Calculated properties

With PET-OMAD-S (machine-learned potential), we obtain for Pb8Si7C [R3m] a unit cell volume (hexagonal axes) of 1341 Å³ and a number of atoms in the cell of 48. Calculations on AuAg2Sb [P-3m1] with PBEsol+D3(BJ) yield a unit cell volume (4 atoms) of 73.44 Å³ and a volume per atom of 18.36 Å³. With r2SCAN+D3(BJ), we obtain for LiYI4 [C2/m] a unit cell volume of 1798 Å³ and a number of formula units Z of 8. Calculations on Na5AuSb2 [R-3m] with r2SCAN+rVV10 yield a unit cell volume (hexagonal axes) of 643.7 Å³ and a number of formula units Z of 3. With r2SCAN meta-GGA, we obtain for Mo4NbN4 [I4/m] a unit cell volume (18 atoms) of 195.0 Å³. With r2SCAN+U, we obtain for Lu4HfTi3O14 [Cc] a unit cell volume of 1045 Å³ and a number of formula units Z of 4. With r2SCAN meta-GGA, we obtain for Ba2FeRuO6 [R3m] a unit cell volume (hexagonal axes, 60 atoms) of 798.6 Å³. With r2SCAN meta-GGA, we obtain for Ti3ZnN [Cmcm] a unit cell volume of 270.2 Å³ and a number of atoms in the cell of 20. With DFT (PBEsol), we obtain for CaMg4Nd [R3m] a unit cell volume (hexagonal axes) of 489.3 Å³ and a number of formula units Z of 3. With DFT (PBEsol), we obtain for SmYCo [Immm] (remark: doubtful) a unit cell volume (12 atoms) of 292.9 Å³ and a volume per atom of 24.41 Å³. Calculations on Sc3Ru2Ni [P4/mmm] with mBEEF yield a unit cell volume (Z = 1) of 97.00 Å³ and a volume per atom of 16.17 Å³. With r2SCAN+U, we obtain for Ni4OF6 [P-1] a unit cell volume (Z = 2) of 243.8 Å³. Calculations on Sc2FeGaC [P4/mmm] with vdW-DF2 yield a unit cell volume (Z = 1) of 79.54 Å³ and a volume per atom of 15.91 Å³. Calculations on CuIn3As2S2 [P-4m2] with BEEF-vdW yield a unit cell volume of 209.2 Å³, a number of formula units Z of 1 and a volume per atom of 26.15 Å³. With r2SCAN+rVV10, we obtain for GeBrF [Pnma] a unit cell volume (Z = 4) of 270.2 Å³. Calculations on HfTiMoN3 [P3m1] with PET-OMAD-S (machine-learned potential) yield a unit cell volume (Z = 1) of 61.46 Å³.